{"compound": "rhombohedral MoCdF6", "space_group": "R-3", "system": "constrained to the ZnMoF6 lattice", "method": "r²SCAN", "lowest optical-branch frequency at the BZ center (negative for an imaginary mode) [cm⁻¹]": 93.63}
{"compound": "monoclinic ZnSrBa2S4", "space_group": "P2/m", "method": "MACE-MPA-0 (machine-learned potential)", "lowest optical-branch frequency at the BZ center (negative for an imaginary mode) [cm⁻¹]": -88.57}
{"compound": "ilmenite-type MgGeO3", "method": "HSE06", "lowest optical-branch frequency at the BZ center (negative for an imaginary mode) [cm⁻¹]": 205.6}
{"compound": "orthorhombic SiGe", "space_group": "Imm2", "system": "-2.4% biaxial strain parallel to (001)", "method": "r²SCAN", "lowest optical-branch frequency at the BZ center (negative for an imaginary mode) [cm⁻¹]": 104.9}